Simulation summary

r2SCAN+rVV10 run on C11H16NO5P (P2_1) finished: energy above hull = 134 meV/atom, cohesive energy = 4.75 eV/atom, density = 1.46 g/cm³
DFT (PBEsol) run on TiVGe (P-62m) finished: density of states within about 0.2 eV of the Fermi level = 1.047 states/eV per atom, spin polarisation near the Fermi level = 42.95 %, shear modulus (Hill average) = 67.41 GPa, Young's modulus (Hill average) = 177.7 GPa, largest spin moment on one atom = 0.531 μB, energy relative to the P4/nmm structure = 101.0 meV/atom
r2SCAN+U+rVV10 run on MnTeCl6 (C2/m) finished: field gradient Vzz (Mn) = -1.04 ×10²¹ V/m², field gradient's asymmetry (Mn) = 0.13, quadrupole coupling size (Mn) = 8.33 MHz, highest NQR line (Mn) = 2.49 MHz, field gradient Vzz (Te) = 1.32 ×10²¹ V/m², field gradient's asymmetry (Te) = 0.10
r2SCAN with HSE06 band edges run on Ba2Y2O5 (C2/m), yttrium self-interstitial, at the chemical potential limit most favorable to the defect (remark: further charges may be stable) finished: formation energy with Fermi level at valence band top (charge +3) = -6.78 eV
r2SCAN meta-GGA run on Sc6PtAl3 (P2_1/m) finished: states at Fermi level with spin-orbit coupling = 0.78 per eV per atom, cohesive energy with spin-orbit coupling = 4.55 eV/atom
r2SCAN+rVV10 run on LiPbInBr4 (P2_1/m) finished: energy above hull = 52 meV/atom, cohesive energy = 3.01 eV/atom, density = 5.10 g/cm³, formation energy with spin-orbit coupling = -1.068 eV/atom
r2SCAN+D3(BJ) run on Li3ClI2 (Imm2) finished: electron effective mass = 0.41 electron masses
r2SCAN meta-GGA run on orthorhombic ruthenium ditelluride, temp. 300 K finished: lattice thermal conductivity (a) = 22 W/(m K), lattice thermal conductivity (b) = 21 W/(m K), lattice thermal conductivity (c) = 26 W/(m K)
r2SCAN+rVV10 run on K6EuBr8 (Fm-3m), Eu-151 Mossbauer data finished: isomer shift against EuF3 (Eu) = -13.6 mm/s, quadrupole coupling (Eu) = 0.00 mm/s
DFT (PBEsol) run on Sc2InGaN4 (R3m) finished: calculated band gap = 1.0 eV
HSEsol run on LaV3O9 (C222_1) finished: formation energy = -2.7 eV per atom
r2SCAN meta-GGA run on NiPt8(301) surface (I4/mmm), top layer NiPt8, then NiPt8 finished: moment within spheres of topmost atoms (Ni) = 1.27 μB
r2SCAN meta-GGA run on Ti6Al2Ge (P-62m) finished: field gradient Vzz (Al) = 3.33 ×10²¹ V/m², field gradient's asymmetry (Al) = 0.02, quadrupole coupling size (Al) = 11.8 MHz, highest NQR line (Al) = 3.54 MHz, field gradient Vzz (Ge) = -0.70 ×10²¹ V/m², field gradient's asymmetry (Ge) = 0.08
r2SCAN meta-GGA run on CsBi4F13 (I-4) finished: electrons per atom (filled shells, Cs 5p) = 6.0, band centre from the valence band top (filled shells, Cs 5p) = -4.16 eV, electrons per atom (filled shells, Bi 6s) = 1.8, band centre from the valence band top (filled shells, Bi 6s) = -6.78 eV, electrons per atom (filled shells, Bi 6p) = 1.0, band centre from the valence band top (filled shells, Bi 6p) = -3.36 eV
HSE06 hybrid DFT run on amorphous N57.14Si42.86, palladium at the silicon position, mean value for the sites sampled (remark: this method missed its lab check in oxides; a learned potential made the glass; often inside a band) finished: vertical level above valence band (charge -2 to -3) = 4.20 eV, vertical level below conduction band (charge -2 to -3) = 0.01 eV
r2SCAN meta-GGA run on Y2Zn3Ga4Al (P-4m2) finished: states at the Fermi level per eV per atom of its element (Y 4d) = 0.51, states at the Fermi level per eV per atom of its element (Zn 3d) = 0.013, states at the Fermi level per eV per atom of its element (Ga 4s) = 0.054, states at the Fermi level per eV per atom of its element (Ga 4p) = 0.23, states at the Fermi level per eV per atom of its element (Al 3p) = 0.11
HSE06 hybrid DFT run on Bi2CoAlO6 (R3) finished: electronic permittivity = 6.06, refractive index = 2.46, birefringence = 0.057, reflectance below the gap = 0.178, electronic polarisability = 16.6 Å³ per formula unit
r2SCAN+U run on Ra3VO5 (I4/mcm) finished: formation energy = -2.8 eV per atom
HSE06 with spin–orbit coupling run on ZnCdSe (18.75% Zn)/CdMgS (81.25% Cd) heterojunction grown on InP(001) finished: electron barrier from the first layer into the second = 0.244 eV, hole barrier from the first layer into the second = 0.731 eV, calculated first layer's gap = 1.46 eV, calculated second layer's gap = 2.43 eV
r2SCAN meta-GGA run on Tl2Cu2TiS4 (P42/mcm) finished: mean Bader basin volume (Tl) = 29.0 Å³, mean Bader basin volume (Cu) = 13.6 Å³, mean Bader basin volume (Ti) = 9.4 Å³, mean Bader basin volume (S) = 26.3 Å³
HSE06 hybrid DFT run on amorphous In40O60 (at.%), niobium at the indium position, mean value for the sites sampled (remark: this method failed its lab check; a learned potential made the glass; only 1 of 6 sites gave a value) finished: transition level above valence band (+2/0) = 2.56 eV, transition level below conduction band (+2/0) = -0.47 eV
optB88-vdW run on ScZr3Ru4 (R-3m), Nb substituting for Sc, 1 in 4 finished: density of states within about 0.4 eV of the Fermi level = 0.342 states/eV per atom
r2SCAN+D3(BJ) run on V4GaGeC2 (P-6m2), (11-20) surface, 4.4 Å film finished: surface energy = 3.0 J/m²
r2SCAN meta-GGA run on CrB-type NdGa finished: hydrostatic bulk modulus = 59.7 GPa
HSE06 hybrid DFT run on CaFe2I8 (C2/m) finished: calculated least direct gap = 2.12 eV, calculated band gap with spin-orbit coupling = 2.00 eV
r2SCAN shifted to the HSE06 gap run on Ba2NdCu2NbO8 (P4/mmm) finished: refractive index at long wavelengths = 2.31, electronic permittivity = 5.35, refractive index at 589 nm = 2.52, birefringence at long wavelengths = 0.290, birefringence at 589 nm = 0.472, onset of direct absorption at 1 per μm = 2.80 eV
r2SCAN meta-GGA run on LiSr2MnH6 (Fm-3m) finished: cohesive energy = 2.73 eV/atom, density = 3.87 g/cm³
r2SCAN with spin–orbit coupling run on BaZrWO6 (P-31c), hole carriers finished: highest power factor over relaxation time (300 K) = 8.6 ×10¹⁰ W/(m K² s), highest power factor over relaxation time (600 K) = 16 ×10¹⁰ W/(m K² s), highest power factor over relaxation time (900 K) = 19 ×10¹⁰ W/(m K² s)
r2SCAN meta-GGA run on SrCoAl4 (Pmma) finished: states at the Fermi level = 0.36 per eV per atom
r2SCAN with spin–orbit coupling run on CaHgSn (P6_3mc), n-type carriers (remark: The undoped crystal's own electrons and holes change the coefficient by 10 μV/K or more up to 10²¹ per cm³ at 300 K, up to 10²¹ at 600 K and up to 10²¹ at 900 K, and the second set's often at heavier doping and lower temperature too. Those values hang on the overlap, and on giving electrons and holes the same relaxation time. r2SCAN can close a real gap. HSE06 gives these bands no gap) finished: highest power factor over relaxation time (300 K) = 18 ×10¹⁰ W/(m K² s), highest power factor over relaxation time (600 K) = 53 ×10¹⁰ W/(m K² s), highest power factor over relaxation time (900 K) = 84 ×10¹⁰ W/(m K² s)
r2SCAN+rVV10 run on C6H15BaO13P3 (P-1) finished: elastic constant (C45) = -1.9 GPa, elastic constant (C46) = 0.9 GPa, elastic constant (C56) = 2.0 GPa
DFT (PBEsol) run on Ga2Si2O7 (C2/m) (remark: doubtful: two programs disagree under PBEsol) finished: lowest optical phonon at the zone centre (negative if imaginary) = 56.32 cm⁻¹